Computed values

Mn2PtAuSb2 (R3m)
functional: DFT (r2SCAN)
bulk modulus B: 102 GPa